DFT results

## PtI2 in Pnnm, orthorhombic, temperature: 900, bands: hse06, carriers: electrons, doping: 19
r2SCAN's bands fitted to HSE06's (with spin-orbit coupling) results
band gap of the bands used, in HSE06 with spin-orbit coupling: 1.94 eV

## Sr6Ge2ON in P21/c, monoclinic
r2SCAN+rVV10 results
electrons per atom (filled shells, Ge 4s): 1.7
band centre from the Fermi level (filled shells, Ge 4s): -6.91 eV
electrons per atom (filled shells, Ge 4p): 4.2
band centre from the Fermi level (filled shells, Ge 4p): -0.58 eV
electrons per atom (filled shells, O 2p): 5.4
band centre from the Fermi level (filled shells, O 2p): -3.32 eV

## RbGdSe2 in P63/mmc
r2SCAN+rVV10 shifted to the HSE06 gap results
onset of direct absorption at 1 per μm: 3.12 eV
calculated onset above band gap: 0.33 eV
onset of direct absorption at 10 per μm: 3.44 eV
direct absorption at 589 nm: 0.00 per μm
efficiency of an ideal solar cell 0.5 μm thick by direct absorption: 4.2 %

## VFe6Pd12 in R-3, rhombohedral
r2SCAN with spin–orbit coupling results
magnetic anisotropy constant: -0.29 MJ/m³
magnetic anisotropy energy: -0.070 meV per magnetic atom
spin magnetisation: 0.89 T

## Y3InSe6 in Cmc21, orthorhombic
r2SCAN+rVV10 results
mean Bader basin volume (Y): 15.5 Å³
mean Bader basin volume (In): 20.8 Å³
mean Bader basin volume (Se): 33.0 Å³

## Pt5Cu3 in Cmmm
r2SCAN results
colour CIELAB (L*): 86
colour CIELAB (a*): 1
colour CIELAB (b*): 4
colour CIELAB (C*): 4

## CsSbClF3 in I-42m, tetragonal, n-type carriers
HSE06 with spin–orbit coupling results
Seebeck coefficient at 300 K (doping 1e+18 per cm³): -650 μV/K
Seebeck coefficient at 300 K (doping 1e+19 per cm³): -452 μV/K
Seebeck coefficient at 300 K (doping 1e+20 per cm³): -257 μV/K
Seebeck coefficient at 300 K (doping 1e+21 per cm³): -82 μV/K

## amorphous In68Sn26W6 oxide
r2SCAN+rVV10 results
remark: a learned potential made the glass
harmonic heat capacity (500 K): 0.415 J/(g K)
harmonic heat capacity (600 K): 0.428 J/(g K)

## NbMo4 in Fmmm, orthorhombic, (010) face, 6.7 Å film
PBEsol results
surface energy: 3.1 J/m²

## CuNbF6 in Fm-3m
LDA results
remark: doubtful
hole mass (harmonic mean over directions): 2.230 m_e

## Y5GeBi4 in I4/m
r2SCAN+rVV10 results
mean Bader basin volume (Y): 17.3 Å³
mean Bader basin volume (Ge): 38.4 Å³
mean Bader basin volume (Bi): 43.6 Å³

## NiAs-type IrSb
PBEsol with spin–orbit coupling results
resistivity rise at 300 K: 0.34 % per K
resistivity at 77 K: 6.2 μΩ cm
resistivity of 8nm wire along best of three axes at 300 K: 37 μΩ cm
current weighted mean free path at 300 K: 3.8 nm
Drude lifetime at 300 K: 4.5 fs
electronic thermal conductivity by Wiedemann Franz at 300 K: 26 W/(m K)